[r2SCAN+rVV10 shifted to the HSE06 gap] BaAuS6 (space group P-1): refractive index at long wavelengths = 3.81, electronic permittivity = 14.5, refractive index at 589 nm = 2.65, birefringence at long wavelengths = 1.795, birefringence at 589 nm = 0.654, onset of direct absorption at 1 per μm = 0.84 eV